DFT results

Calculations on tetragonal TiSi2C3 (I-4m2, No. 119) (uniaxially strained by +1.5% along [001]) with PBEsol on HSE06 bands + spin-orbit coupling (remark: doubtful) yield a hole mobility at 300 K (mean over directions) of 269.4 cm²/(V s), a hole mobility at 300 K (along the stress) of 345.4 cm²/(V s) and a hole mobility at 300 K (across the stress, on average) of 231.4 cm²/(V s).